[r2SCAN+U with the gap of HSE06, with independent particles] K3Ni2O4 [Cmcm]: extinction coefficient κ of the film at a wavelength of 193 nm = 0.94, optical constant n of the film at a wavelength of 193 nm = 1.81
[r2SCAN with the gap of HSE06, with independent particles] ZnAs2Cl2 [P2/m]: extinction coefficient κ of the film at a wavelength of 193 nm = 1.24, optical constant n of the film at a wavelength of 193 nm = 1.96
[r2SCAN with the gap of HSE06, with independent particles] CuInTe2 [I-42d]: extinction coefficient κ of the film at a wavelength of 193 nm = 2.17, optical constant n of the film at a wavelength of 193 nm = 1.89, layer thickness d (OD = 3, λ = 193 nm) = 49 nm
[r2SCAN, with independent particles] Hf2Zr2C3O [R-3m]: extinction coefficient κ of the film at a wavelength of 193 nm = 1.56, optical constant n of the film at a wavelength of 193 nm = 2.08, layer thickness d (OD = 3, λ = 193 nm) = 68 nm
[r2SCAN+U with the gap of HSE06, with independent particles] CaCu2Sc2O6 [I4/mmm]: extinction coefficient κ of the film at a wavelength of 193 nm = 0.98, optical constant n of the film at a wavelength of 193 nm = 2.43